Simulation summary

Task: estimate the DFT-PBE result for Mg9Tb11Ni4 in Cmmm.
Answer: unit-cell volume (Z = 2) 1173 Å³

Q: What does MACE-MPA-0 (machine-learned potential) give for MnNi5 in #65?
A: The cell volume is 135.1 Å³ and the number of formula units Z is 2.

Task: estimate the PET-OMat-S (machine-learned potential) result for Ti2Ru4Ni2Al3Si in I4mm.
Answer: conventional cell volume 321.2 Å³, number of formula units Z 2 and volume per atom 13.38 Å³

Q: What does HSE06+D3(BJ) give for V2TiReS8 in #25?
A: The unit cell volume (12 atoms) is 197.0 Å³ and the volume per atom is 16.41 Å³.

Q: What does PET-OMat-S (machine-learned potential) give for Mn2Fe3Pd3 in #166 (remark: not the ground state)?
A: The cell volume V (hexagonal axes) is 331.5 Å³ and the number of formula units Z is 3.

Q: What does DFT-r2SCAN give for RbLi6Se3 in R-3m?
A: The cell volume (hexagonal axes, Z = 6) is 1421 Å³ and the volume per atom is 23.68 Å³.

Q: What does r2SCAN+D3(BJ)+SOC give for Mg2SeTe in #122?
A: The conventional cell volume is 468.8 Å³ and the number of formula units Z is 4.

Task: estimate the DFT-r2SCAN result for In4B2P5As in #156.
Answer: conventional cell volume (12 atoms) 256.8 Å³ and volume per atom 21.40 Å³

Q: What does DFT-r2SCAN give for La5InSc2O12 in P1?
A: The unit cell volume is 317.1 Å³ and the number of formula units Z is 1.

Q: What does DFT-r2SCAN give for BaPtInSn2 in #44?
A: The unit cell volume (10 atoms) is 271.0 Å³.

Q: What does r2SCAN+rVV10 give for alpha-Ti in P63/mmc?
A: The cell volume V (2 atoms) is 34.34 Å³ and the volume per atom is 17.17 Å³.

Q: What does r2SCAN+U give for Zn4NiO5 in #1?
A: The cell volume V is 117.9 Å³ and the number of atoms in the cell is 10.